r2SCAN + spin-orbit coupling predicts that Ca3SnTe4 in Cmmm has a spin-orbit-induced spin splitting in the valence band of 0.00 meV, a valence-band spin-splitting constant of 0.00 eV Å, a CB spin splitting of 0.00 meV and a conduction-band spin-splitting constant α of 0.00 eV Å.

r2SCAN with HSE06 band edges gives interstitial H in Zr3TiO8 in I-42m (in the growth that favours it most) a defect formation enthalpy with the Fermi energy at midgap of 0.81 eV.

r²SCAN gives FeGeOTe in P212121 a maximum sphere-projected spin moment of 3.03 Bohr magnetons, an average spin splitting in the highest 1 eV of occupied states of 0.025 eV, an avg. spin splitting (CBM to CBM + 1 eV) of 0.027 eV and a relative energy of the lowest-lying non-altermagnetic spin structure (lowest altermagnet taken as zero) of 21 meV per magnetic atom.

r2SCAN + spin-orbit coupling predicts that n-type carriers in Ba2H3Br in P-3m1 has a peak thermoelectric power factor per relaxation time at 600 K for a thermopower magnitude of 100 μV/K or more of 34 ×10¹⁰ W/(m K² s).

BEEF-vdW predicts that SnHfSSe3 in P3m1 has a hole effective mass (harmonic mean over directions) of 0.289 m_e.

MS-B86bl predicts that In3GeN in Pm-3m (at 12 GPa) has a near-Fermi-level density of states (DOS, window half-width ≈ 0.2 eV) of 0.200 states/eV per atom.

r²SCAN predicts that TaNb2W in F-43m has a g(E_F) of 1.03 per eV per atom.

LDA predicts that Li4HF3 in Pm-3m has a lowest q = 0 optical phonon frequency ν_opt (minus sign if imaginary) of 239.2 1/cm.

r²SCAN predicts that Ti2CoRh in P4/mmm has an absolute value of eQV_zz/h at the cobalt nucleus of 21.1 MHz, a highest-frequency Co NQR line of 4.51 MHz, a rhodium electric field gradient (V_zz) of 4.87 ×10²¹ V/m² and a quadrupole asymmetry parameter for rhodium of 0.00.

r²SCAN gives Zr2Ni2AlSb in I-42d a highest longitudinal-optic (LO) polar mode frequency of 312 1/cm.

r2SCAN+SOC predicts that Lu2Cu2S2TeSe in Cm has a theoretical E_g of 1.0 eV.

r²SCAN predicts that CaPd8 in I4/mmm has an interband contribution to ε_2 at 3 eV of 9.3 and an interband contribution to ε_2 at 5 eV of 5.9.

r²SCAN gives KTlSiF6 in P312 a formation energy from the elements of -3.1 eV atom⁻¹.

r2SCAN+rVV10 predicts that orthorhombic ZrSi (001) on a monoclinic MgGeO3 (110) substrate (remark: this method failed a lab check: work of separation) has an interfacial work of separation of 1.23 J m⁻².

r²SCAN predicts that V11W2 in R-3m has a tungsten electric field gradient (V_zz) of -4.01 ×10²¹ V/m² and a quadrupole asymmetry parameter for tungsten of 0.01.

r2SCAN+rVV10 with HSE06 band edges gives a cubic AgCl (100)/monoclinic Bi2Se3O10 (110) heterostructure, fit 2 a valence band offset (AgCl relative to Bi2Se3O10) of 1.98 eV and a conduction band offset (AgCl relative to Bi2Se3O10) of -0.356 eV.